Calculated properties

When RbVN$_2$ (C2/c) is calculated with r2SCAN+rVV10, the magnetic moment per atom is 0.00 Bohr magnetons per atom. When H$_6$VO$_3$F$_3$ (R3m) (at 3 GPa) is calculated with DFT (PBEsol), the magnetic moment per atom is 0.15 Bohr magnetons per atom.